Calculated properties

We ran r2SCAN on RbZn₂(BO₃)Cl₂ in R32, #155 and found that its hole mass (in the ab plane) is 1.5 m_e. We ran r2SCAN on Sb₃O(PO₄)₃ in P2₁/m, #11 and found that its hole mass (along b) is 0.95 m_e and its hole mass (along a) is 5.5 m_e. When Li₃YTe₃ in R3̄, #148 is calculated with r2SCAN+rVV10, the hole mass (in the ab plane) is 1.3 m_e and the hole mass (along c) is 0.24 m_e. We ran r2SCAN+rVV10 on C₁₄H₁₂BNO₈ in P1̄, #2 and found that its hole mass (at 6° from b) is 18 m_e and its hole mass (at 20° from [10−1]) is 45 m_e. We ran r2SCAN on Ca₂ZnIrO₆ in C2/m, #12 and found that its hole mass (at 13° from the normal to the ab plane) is 1.4 m_e, its hole mass (along b) is 1.4 m_e and its hole mass (at 13° from a) is 2.2 m_e. When SrGa2O(BO3)2 in R32 is calculated with r2SCAN, the hole mass (in the ab plane) is 42 m_e and the hole mass (along c) is 14 m_e. We ran r2SCAN+rVV10 on NH₄TlCl₄ in I4₁/a, #88 and found that its hole mass (in the ab plane) is 14 m_e and its hole mass (along c) is 2.7 m_e. When SmH3 in P-3c1 is calculated with r2SCAN, the hole mass (in the ab plane) is 0.37 m_e and the hole mass (along c) is 0.31 m_e. We ran r2SCAN on PmYNb₂O₈ in I4̄, #82 and found that its hole mass (in the ab plane) is 2.4 m_e and its hole mass (along c) is 5.3 m_e. We ran r2SCAN+U on CaV3O5 in P21/m and found that its hole mass (at 26° from c) is 1.4 m_e and its hole mass (along b) is 6.8 m_e. We ran r2SCAN on CuSnTeO₆ in C2/c, #15 and found that its hole mass (along b) is 6.4 m_e, its hole mass (at 9° from [101]) is 6.8 m_e and its hole mass (at 22° from [10−1]) is 11 m_e. We ran r2SCAN+rVV10 on Ba5In4Te4Se7 in Imm2 and found that its hole mass (along c) is 0.43 m_e, its hole mass (along a) is 2.0 m_e and its hole mass (along b) is 17 m_e. When Ca5Y3Mn3Ti5O24 in P1 is calculated with r2SCAN+U, the hole mass (along [110]) is 0.58 m_e, the hole mass (at 2° from [1−10]) is 4.1 m_e and the hole mass (along c) is 27 m_e. We ran r2SCAN+rVV10 on C₃₂H₁₆Cl₂GeN₈ in P1̄, #2 and found that its hole mass (at 18° from b) is 1.1 m_e, its hole mass (at 10° from [10−1]) is 3.1 m_e and its hole mass (at 20° from [1−11]) is 6.0 m_e. When RbPTeO₅ in P1̄, #2 is calculated with r2SCAN, the hole mass (at 11° from a) is 1.4 m_e, the hole mass (at 14° from [111]) is 3.6 m_e and the hole mass (at 4° from [01−1]) is 12 m_e. When Rb2IF5 in P-1 is calculated with r2SCAN, the hole mass (at 7° from [1−1−1]) is 5.6 m_e and the hole mass (at 31° from [111]) is 6.2 m_e. When Sr2RhTaO6 in I4/m is calculated with r2SCAN, the hole mass (in the ab plane) is 3.0 m_e and the hole mass (along c) is 1.5 m_e. When PbC4N6 in Pnma is calculated with r2SCAN, the hole mass (along a) is 0.66 m_e and the hole mass (along b) is 4.7 m_e. We ran r2SCAN on monazite-type neodymium arsenate and found that its hole mass (along b) is 3.2 m_e, its hole mass (at 10° from [101]) is 11 m_e and its hole mass (at 5° from [10−1]) is 12 m_e. When Na₂Lu₃(TeO₃)₄I₃ in P2/c, #13 is calculated with r2SCAN, the hole mass (along b) is 0.51 m_e and the hole mass (along c) is 0.56 m_e. When Li₃CuNp₂Se₆ in C2/m, #12 is calculated with r2SCAN, the hole mass (at 13° from the normal to the ab plane) is 2.2 m_e, the hole mass (at 13° from a) is 3.2 m_e and the hole mass (along b) is 5.3 m_e. We ran r2SCAN+rVV10 on CsBaAsS₄ in Pnma, #62 and found that its hole mass (along b) is 0.56 m_e, its hole mass (along a) is 2.0 m_e and its hole mass (along c) is 24 m_e. When MoO(AsO₄) in P4/n, #85 is calculated with r2SCAN+U+rVV10, the hole mass (in the ab plane) is 6.5 m_e and the hole mass (along c) is 45 m_e. We ran r2SCAN+U on FeScTeO₆ in P4₂nm, #102 and found that its hole mass (in the ab plane) is 1.9 m_e and its hole mass (along c) is 2.2 m_e.